Computed values

With r2SCAN+rVV10, we obtain for a (201)-oriented surface of potassium tritelluride (K₂Te₃) (Pnma) (terminated by 2 Te, with Te beneath, from the bulk band edges) a surface ionization energy of 4.35 eV.
Calculations on BiHg2TaO3F3 (Pc) with r2SCAN+rVV10 yield a contrast of the reflectance between polarisations at 633 nm of 55 points.
Calculations on Ba₂GeSe₂S₂ (P2₁/m) with r2SCAN+rVV10 yield a shear modulus of 13.8 GPa, a Young's modulus of 36.2 GPa, a Poisson ratio of 0.31, a density of 4.69 g/cm³, a hydrostatic bulk modulus of 29.4 GPa and a universal anisotropy index of 3.8.
With r2SCAN+rVV10, we obtain for amorphous Ge₁₃S₃₁Se₅₆ (remark: a learned potential made the glass) a harmonic heat capacity (100 K) of 0.247 J/(g K), a harmonic heat capacity (150 K) of 0.301 J/(g K), a harmonic heat capacity (200 K) of 0.332 J/(g K), a harmonic heat capacity (250 K) of 0.351 J/(g K), a harmonic heat capacity (300 K) of 0.362 J/(g K) and a harmonic heat capacity (400 K) of 0.374 J/(g K).
Calculations on a random alloy of W₁.₅Mo₀.₅B (I4/mcm) with r2SCAN meta-GGA (remark: The cell didn't keep the structure that is given, since the atoms of one kind of site moved 0.16 Å together, so its values are those of a distorted form) yield a volume of 12.2 Å³/atom.
Calculations on ordered Mg₀.₇₅Zn₀.₂₅O (P4̄3m) with r2SCAN meta-GGA yield a nearest neighbours (Mg–O) of 1.97 Å and a nearest neighbours (Zn–O) of 1.99 Å.
Calculations on NdTeCl (P4/nmm) (temp. 300 K) with r2SCAN+rVV10 yield a frequency below which heat is carried in 100 nm grains (50%) of 80 cm-1 and a frequency below which heat is carried in 100 nm grains (90%) of 198 cm-1.
Calculations on CrV₂O₆ (C2) with r2SCAN+U shifted to the HSE06 gap yield a theoretical onset above band gap of 0.11 eV, an onset of direct absorption at 10 per μm of 2.91 eV, a direct absorption at 589 nm of 0.00 per μm and an efficiency of an ideal solar cell 0.5 μm thick by direct absorption of 7.6 %.
Calculations on Mg₃Hf₂Ni₂ (Cmmm) with r2SCAN meta-GGA yield a volume of 18.8 Å³/atom.
Calculations on Li3AlF6 (Pna21) with r2SCAN meta-GGA yield a vibrational free energy (50 K) of 65 meV/atom, a vibrational free energy (100 K) of 64 meV/atom, a vibrational free energy (200 K) of 56 meV/atom, a vibrational free energy (298 K) of 42 meV/atom, a vibrational free energy (600 K) of -41 meV/atom and a vibrational free energy (1000 K) of -206 meV/atom.
With r2SCAN+rVV10 shifted to the HSE06 gap, we obtain for RbPmTe₂ (R3̄m) a refractive index at long wavelengths of 2.48, an electronic permittivity of 6.13, a refractive index at 589 nm of 2.79, a birefringence at long wavelengths of 0.166, a birefringence at 589 nm of 0.308 and an onset of direct absorption at 1 per μm of 2.73 eV.
With r2SCAN meta-GGA, we obtain for YScN₂ (R3̄m) a formation energy of -2.01 eV/atom.
With r2SCAN+rVV10, we obtain for Sr₃ZnBi (C2/m) an elastic constant (C44) of 13.4 GPa, an elastic constant (C55) of 12.9 GPa, an elastic constant (C66) of 7.3 GPa, an elastic constant (C15) of -2.5 GPa, an elastic constant (C25) of -2.4 GPa and an elastic constant (C35) of -1.6 GPa.
With r2SCAN meta-GGA, we obtain for a (101̄)-oriented surface of BiIrO₄ (P2₁/c) (terminated by 2 O, with O beneath) a moment within spheres of topmost atoms (Ir) of 0.01 μB.
With r2SCAN+rVV10 with HSE06 band edges, we obtain for substitutional silicon on the phosphorus site (Si_P) in germanium diphosphide (GeP₂) (Pbam) (4h position, fractional coordinates 0.11, 0.61, 0.5) an emission width at 300 K (electron capture at charge 0) of 0.29 eV.
With r2SCAN meta-GGA, we obtain for a (110)-oriented surface of Ho₂Pd₂In (P4/mbm) (terminated by half a layer of In, with Ho beneath) a surface energy of 1.40 J/m2.
With DFT (PBEsol), we obtain for Mg₂Nb₂Zr (I4/mmm) a lowest optical phonon at the zone centre (negative if imaginary) of 67.85 cm⁻¹.
Calculations on C₇H₄O₂SZn (C2/c) with r2SCAN+rVV10 shifted to the HSE06 gap yield a refractive index at long wavelengths of 1.86, an electronic permittivity of 3.46, a refractive index at 589 nm of 1.92, a birefringence at long wavelengths of 0.337, a birefringence at 589 nm of 0.383 and a Abbe number of 19.
Calculations on substitutional sulfur on the selenium site (S_Se) (next to 4 Cr) in MgCr₅Se₈ (I4̄m2) (substituted fraction x = 1/16) with MVS yield a density of states within about 0.4 eV of the Fermi level of 0.293 states/eV per atom, a spin polarisation near the Fermi level of 99.95 %, a net spin moment of the cell of 32 μB and a largest spin moment on one atom of 3.745 μB.
With r2SCAN+U, we obtain for BaFe(CO₃)₂ (P1̄) a hole mass (at 3° from [1−10]) of 3.2 m_e and a hole mass (at 4° from [11−1]) of 20 m_e.
With HSE06 hybrid DFT, we obtain for C on Al's site next to interstitial O in alpha-Al2O3 (R-3c) a binding energy (positive if they attract) (Fermi level at mid-gap) of 3.19 eV and a binding energy (positive if they attract) (between neutral defects) of 2.76 eV.
With r2SCAN+rVV10, we obtain for Tl₂CmP₂S₇ (C2/m) a nearest neighbours (P–S) of 2.00 Å, a nearest neighbours (Cm–S) of 2.82 Å and a nearest neighbours (Tl–S) of 3.13 Å.
With r2SCAN meta-GGA, we obtain for La₁₁Ni₄Ge₆ (C2/m) an elastic constant (C46) of 1.7 GPa.
Calculations on KTlHgF₆ (P312) with r2SCAN meta-GGA yield an energy above hull of 54 meV/atom, a cohesive energy of 3.06 eV/atom, a density of 5.52 g/cm³ and a formation energy with spin-orbit coupling of -2.073 eV/atom.
With r2SCAN meta-GGA, we obtain for Y₂BiO₂ (I4/mmm) a shear modulus of 36.0 GPa, a Young's modulus of 93.2 GPa, a Poisson ratio of 0.30, a density of 6.89 g/cm³, a hydrostatic bulk modulus of 74.5 GPa and a universal anisotropy index of 1.0.
Calculations on TiGeTe4 (Cmc21) with rev-vdW-DF2 yield a formation energy of -0.38 eV/atom.
Calculations on Cs3Cu3P2 (R-3m) with HSE06 hybrid DFT yield a theoretical band gap of 1.87 eV.
With r2SCAN+U+rVV10 shifted to the HSE06 gap, we obtain for K₂TlVCl₆ (P1̄) a refractive index at long wavelengths of 1.79, an electronic permittivity of 3.21, a refractive index at 589 nm of 1.85, a birefringence at long wavelengths of 0.043, a birefringence at 589 nm of 0.057 and a Abbe number of 17.
With r2SCAN meta-GGA, we obtain for Zn₂Sn₂AsP₃ (C2) a formation energy of -0.27 eV/atom.
With r2SCAN meta-GGA, we obtain for Ge₅C (Imm2) a volume of 18.7 Å³/atom.
Calculations on PbTaF₇ (P2₁/m) with r2SCAN meta-GGA yield an electron density of states mass of 9.1 m_e, an effective density of conduction states at 300 K of 6.9e+20 per cm³, a distance to the next conduction band of 0.00 eV, a hole mass of 2.7 m_e, a hole density of states mass of 4.4 m_e and an effective density of valence states at 300 K of 2.3e+20 per cm³.
With r2SCAN+rVV10, we obtain for a (100)-oriented surface of sulvanite Cu₃NbTe₄ (terminated by half a layer of Cu, with 2 Te beneath) a surface energy of 0.56 J/m2.